Computed values

DFT-HSE06 predicts that the neutral point defect V<sub>Sr</sub> in SrY<sub>2</sub>Al<sub>9</sub> (space group R-3m) (48 atoms per supercell, pure elements as reference) (remark: doubtful: it includes the strain energy of another functional's geometry) has a defect formation energy of 1.8 eV. DFT-r2SCAN gives the neutral point defect V<sub>Y</sub> in YScIr<sub>2</sub> (space group Fm-3m) (Y-rich limit) a defect formation energy of 3.9 eV. SOGGA predicts that the neutral point defect O<sub>i</sub> in CoPt<sub>2</sub>Ni<sub>2</sub> (space group R3m) (35 atoms per supercell, pure elements as reference) (remark: doubtful: it includes the strain energy of another functional's geometry) has a defect formation energy of 3.1 eV. DFT-r2SCAN predicts that the neutral point defect V<sub>O</sub> in BaZrSi<sub>3</sub>O<sub>9</sub> (barium zirconium silicate) (space group P-6c2) (Wyckoff position 6k (0.42, 0.28, 0.25), O-rich limit) has a defect formation energy of 5.9 eV.